{"formula": "CaYZn2Al2", "sg": "P-3m1", "xc": "r2SCAN meta-GGA", "E_hull [meV/atom]": 24, "cohesive energy (E_coh) [eV per atom]": 3.15, "DOS at EF [per eV per atom]": 0.40, "bare linear specific-heat coefficient γb [mJ/(mol K²)]": 5.70, "ρ [g/cm3]": 4.04}
{"formula": "BaNi2Ga2 intermetallic", "sg": "Fddd", "xc": "r2SCAN meta-GGA", "E_hull [meV/atom]": 52, "cohesive energy (E_coh) [eV per atom]": 3.77, "DOS at EF [per eV per atom]": 0.61, "bare linear specific-heat coefficient γb [mJ/(mol K²)]": 7.20, "ρ [g/cm3]": 6.47}